Calculated properties

1. Na on AlGaN2(0001): r2SCAN interface energy 1.10 J/m²
2. ZnS(001)/ZrGa2 interface: r2SCAN interface energy 0.28 J/m²
3. β-Ga2O3(-201)/ScIr2 interface: r2SCAN interface energy -0.45 J/m²
4. InGaP2(110)/PdCu interface: r2SCAN interface energy -0.05 J/m²
5. c-BN(001)/CuGa2 interface: r2SCAN interface energy 4.17 J/m²
6. GaP(001)/AuSn interface: r2SCAN interface energy 0.74 J/m²
7. diamond(001)/CuS2 interface: r2SCAN interface energy 3.86 J/m²
8. ZnSe(001)/Ca interface: r2SCAN interface energy -4.62 J/m²